Calculated properties

Within r2SCAN, N2 Po1 Zr2 (I4/mmm) is found to have a density of 7.68 g/cm³, a cohesive energy of 6.11 eV/atom and a states at Fermi level of 0.15 per eV per atom. Within r2SCAN, a S_O center in amorphous Zr18.18Al18.18O63.64 (mean over sites) (remark: the same calculation in HSE06 failed its lab check; a learned potential made the glass) is found to have a transition level above valence band (+2/+1) of 1.72 eV, a transition level above valence band (+1/0) of 0.83 eV, a transition level above valence band (0/-1) of 3.73 eV and a transition level above valence band (+2/0) of 1.27 eV. Within r2SCAN+D3(BJ), Al3BN2P2 (P3m1) is found to have a density of states within about 0.2 eV of the Fermi level of 0.035 states/eV per atom. In1 N2 Sc1 (P-4m2) was studied in SevenNet-l3i5 (machine-learned potential), where its lowest optical phonon at the zone centre (negative if imaginary) equals 152.2 cm⁻¹. Within a hydrogen-like model (on r2SCAN's band mass), Cd on In's site in wurtzite InP (P63mc) (remark: a hydrogen-like estimate) is found to have a defect's acceptor level, above the valence-band top of 0.06 eV and a defect's deepest level, from the nearer band edge of 0.06 eV. Within r2SCAN+U, Mg1 O8 Ti3 Zn2 (C2/m) is found to have a net moment of 0.00 μB per atom. Within r2SCAN+U, F6 Na2 U1 (P321) is found to have an energy above hull of 18 meV/atom and a density of 5.79 g/cm³. As measured, it has a density of 5.74 g/cm³ (β2, hexagonal, X-ray diffraction). Within r2SCAN+rVV10, C5H11O6P (P-1) is found to have a distance to the next valence band of 0.08 eV. Within rVV10, a two-dimensional structure of Ga2 S1 Se1 (Pm) (1 layer) is found to have a cleavage energy of 0.31 J/m². Hf3Mo2Pt (P-3m1) was studied in r2SCAN, where its mean Bader basin volume (Hf) equals 13.9 Å³, its mean Bader basin volume (Mo) equals 20.5 Å³ and its mean Bader basin volume (Pt) equals 24.7 Å³. Pd9 Ti2 Y1 (P4/mmm) was studied in r2SCAN, where its unscreened plasma energy of free electrons equals 3.21 eV, its least unscreened plasma energy over polarisations equals 3.07 eV, its lowest plasmon equals 9.37 eV, its plasmonic quality −ε1/ε2 at 633 nm equals 0.02, its sunlight absorbed by an opaque piece equals 41 % and its daylight through a 10 nm film equals 14 %. Ir3 P1 Y1 (I4mm) was studied in r2SCAN, where its volume equals 16.6 Å³ per atom.